- Ba2SbO2Se2 (space group I4/mmm): DFT-r2SCAN compression modulus 56 GPa
- Hf2TiN2 (space group No. 166): DFT-HSE06 compression modulus 221 GPa
- Ti3Co2Sn3 (space group No. 189): DFT-r2SCAN compression modulus 118 GPa
- MnRhPt2 (space group No. 123): DFT-r2SCAN compression modulus 224 GPa
- K2CuVS4 (space group No. 70): r2SCAN+rVV10 compression modulus 27 GPa
- AgIn(BF4)2 (space group No. 147): DFT-r2SCAN compression modulus 12 GPa
- ErCoSb (space group No. 216): DFT-PBEsol compression modulus 108 GPa
- NbV4Mo (space group No. 216): DFT-r2SCAN compression modulus 213 GPa
- PdPtB (space group Pmn21): DFT-r2SCAN compression modulus 204 GPa
- Ti2Pd7 (space group No. 12): EAM (force field) compression modulus 159 GPa
- LaNiRhAs2 (space group P4/nmm): DFT-r2SCAN compression modulus 133 GPa
- ZnAlBS4 (space group No. 82): SevenNet-0 (machine-learned potential) compression modulus 56 GPa
- Cu4MnSi2S7 (space group No. 5): DFT-r2SCAN compression modulus 85 GPa
- MgZn2TeO6 (space group C2/c): DFT-r2SCAN compression modulus 147 GPa
- LaIrPtGa5 (space group No. 44): DFT-r2SCAN compression modulus 103 GPa
- Sr2Pt7AlP3 (space group I-4m2): DFT-r2SCAN compression modulus 157 GPa
- Ti2SnO6 (space group No. 162): r2SCAN+U compression modulus 221 GPa
- BaSr2Zn2 (space group No. 127): DFT-r2SCAN compression modulus 20 GPa
- ZnAl3 (space group No. 139): DFT-r2SCAN compression modulus 90 GPa
- TaWCo6 (space group No. 123): DFT-PBEsol compression modulus 290 GPa
- Zn3InAlSe6 (space group No. 146): r2SCAN+rVV10 compression modulus 47 GPa
- Ru2RhAl3 (space group No. 65): DFT-r2SCAN compression modulus 219 GPa
- RbFe4Sb12 (space group No. 204): DFT-r2SCAN compression modulus 64 GPa
- Heusler MgNi2In (space group Fm-3m): DFT-r2SCAN compression modulus 122 GPa